Computed values

Compound & Symmetry & System & Functional & Remark & Surface energy per unit area [J/m2] \\
\hline
Mg2CdZn2Te5 & C2 & (221) surface & r²SCAN+rVV10 & - & 0.43 \\
Ba$_2$BeP$_2$ (110) surface & Ibam, No. 72 & - & r²SCAN & - & 0.44 \\
Mg$_2$IrSi$_2$ (100) surface & P4/mbm, No. 127 & 6.2 Å film & r²SCAN & - & 1.55 \\
LiAuS$_2$ (100) surface & C2/m, No. 12 & 13.4 Å film & BLYP & doubtful: it includes the strain energy of another functional's geometry & 0.03 \\
Zr$_2$TiN (010) surface & Immm, No. 71 & 8.1 Å film & HSE06 & doubtful: it includes the strain energy of another functional's geometry & 1.96 \\
Sr$_2$GaO$_4$ (211) surface & I4/mmm, No. 139 & - & r²SCAN & - & 0.62 \\
LaB3O6 & R3 & (11-20) surface & r²SCAN & - & 1.11 \\
V$_2$Mn$_3$Ga (10-12) surface & P-3m1, No. 164 & - & r²SCAN & - & 1.92 \\
ZrPtAl (10-10) surface & P-62m, No. 189 & outermost layer Zr, subsurface Pt & r²SCAN & - & 2.08 \\
lithium indium pyrophosphate (100) surface & P2$_1$, No. 4 & outermost layer O, subsurface O & r²SCAN & - & 0.67 \\
BaAl$_2$ (111) surface & Fd-3m, No. 227 & outermost layer half a plane of Al, subsurface Ba & r²SCAN & - & 0.48 \\
C4N4S3 & Pbcn & (110) surface & r²SCAN+rVV10 & - & 0.14 \\